Formula	Symmetry	Method	Remark	Result
Au3 Li3 Mn2	Pmmm	MACE-MPA-0 (machine-learned potential)	not the ground state	shear modulus (VRH average) 22.66 GPa; E_Hill 60.94 GPa; Poisson's ratio (Voigt–Reuss–Hill average) 0.345; vL (polycrystal) 3.203 km s⁻¹; vt (polycrystal) 1.560 km s⁻¹; Debye temperature derived from elastic moduli 206.7 K
V2OF4	C2/c	DFT-r2SCAN	-	shear modulus (VRH average) 44.79 GPa; E_Hill 114.6 GPa; largest on-site spin moment 1.600 μ_B; Poisson's ratio (Voigt–Reuss–Hill average) 0.279; vL (polycrystal) 6.077 km s⁻¹; vt (polycrystal) 3.366 km s⁻¹
Co1 Cu1 O3	R-3	CHGNet 0.3.0 (machine-learned potential)	-	shear modulus (VRH average) 25.27 GPa; E_Hill 71.03 GPa; single-crystal elastic constant C11 180.7 GPa; single-crystal elastic constant C12 113.8 GPa; single-crystal elastic constant C13 97.21 GPa; single-crystal elastic constant C33 154.4 GPa